Computed values

According to r²SCAN's bands fitted to HSE06's (with spin-orbit coupling), Sr2GeI2 [P21/m] (temperature: 600, bands: hse06, carriers: electrons, doping: 19) has an energy gap Eg of the band structure used, at the HSE06+SOC level of 0.59 eV.
According to r²SCAN's bands fitted to HSE06's (with spin-orbit coupling), Sr3Ga2As4 [C2/c, monoclinic] has an energy gap Eg of the band structure used, at the HSE06+SOC level of 1.31 eV.
According to r²SCAN's bands fitted to HSE06's (with spin-orbit coupling), Sr3LuBi3 [P213] (temperature: 600, bands: hse06, carriers: holes, doping: 19) has an energy gap Eg of the band structure used, at the HSE06+SOC level of 0.44 eV.
According to r²SCAN's bands fitted to HSE06's (with spin-orbit coupling), AuS (gold monosulfide) [P2_1/c, monoclinic] (temperature: 600, bands: hse06, carriers: holes, doping: 19) has an energy gap Eg of the band structure used, at the HSE06+SOC level of 0.69 eV.